DFT results

According to DFT-r2SCAN, Nb3Ru4Ge (R-3m) has an E_hull of 59 meV per atom, an atomization energy per atom of 6.36 eV/atom, a N(EF) of 0.71 per eV per atom, an unrenormalised electronic heat capacity coefficient of 13.44 mJ/(mol K²) and a theoretical density of 10.33 g/cm³.
At the DFT-r2SCAN level, RhCo4S8 (C2/m) shows an E_hull of 70 meV per atom, an atomization energy per atom of 4.15 eV/atom, a N(EF) of 0.63 per eV per atom, an unrenormalised electronic heat capacity coefficient of 19.2 mJ/(mol K²) and a theoretical density of 4.93 g/cm³.